MgCd3S3Se [Pm] by GGA-PBEsol -> conventional cell volume 199.7 Å³, number of formula units Z 1
magnesium cadmium zinc telluride (Mg2CdZn2Te5) [Imm2] by PET-MAD-S 1.6+D3(BJ) (machine-learned potential) -> cell volume V 623.8 Å³, number of formula units Z 2
AlGeTe [R-3m] by r²SCAN+rVV10 -> unit-cell volume (hexagonal axes, 18 atoms) 506.0 Å³, volume per atom 28.11 Å³
trippkeite CuAs2O4 by HSE06+D3 -> volume of the unit cell (Z = 4) 402.9 Å³, volume per atom 14.39 Å³
Ga10Sb7PAs2 [Pm] by GGA-PBEsol -> unit cell volume 529.3 Å³, number of atoms in the cell 20, volume per atom 26.46 Å³
Ta2GeSi3 [Amm2] by GGA-PBEsol -> cell volume 177.4 Å³, number of formula units Z 2
CaMg14W [P-6m2] by LDA -> unit cell volume 339.8 Å³, number of formula units Z 1, volume per atom 21.24 Å³
cobalt chromium oxide (CoCrO4) [Cmcm] by r²SCAN -> unit cell volume (Z = 4) 278.4 Å³